{"formula": "monoclinic PtRhTi2", "sg": "C2/m", "xc": "r2SCAN", "average Bader volume per Ti atom [Å3]": 9.7, "average Bader volume per Rh atom [Å3]": 19.1, "average Bader volume per Pt atom [Å3]": 21.6}
{"formula": "orthorhombic InCl", "sg": "Cmcm", "xc": "r²SCAN+rVV10", "average Bader volume per In atom [Å3]": 26.9, "average Bader volume per Cl atom [Å3]": 29.3}
{"formula": "monoclinic Li6BrCl5", "sg": "C2/m", "xc": "r2SCAN", "average Bader volume per Li atom [Å3]": 3.7, "average Bader volume per Br atom [Å3]": 34.3, "average Bader volume per Cl atom [Å3]": 30.4}
{"formula": "orthorhombic ordered Cs0.6Li0.4I", "sg": "Imm2", "xc": "r²SCAN+rVV10", "average Bader volume per Cs atom [Å3]": 40.1, "average Bader volume per Li atom [Å3]": 4.2, "average Bader volume per I atom [Å3]": 55.9}